Computed values

formula	space group	theory	result
Nb3In	Pm-3n	PET-MAD-S 1.6 (machine-learned potential)	unit cell volume (8 atoms) 150.5 Å³; volume per atom 18.82 Å³
orthorhombic TiZrSr₂O₆	Amm2	PBE	unit cell volume 273.1 Å³; number of formula units Z 2; volume per atom 13.65 Å³